HfTa₂S₅Se (space group No. 156) / DFT (LDA) / cell volume V (Z = 1) 172.3 Å³
FeSi4As2P2 (space group P1) / SevenNet-l3i5 (machine-learned potential) / cell volume V (9 atoms) 153.7 Å³
RbAuH₃ (space group No. 139) / DFT-PBEsol / cell volume V (Z = 4) 302.8 Å³ / volume per atom 15.14 Å³
RuCo₂PdSi₈ (space group No. 123) / DFT (LDA) / cell volume V 163.5 Å³ / number of atoms in the cell 12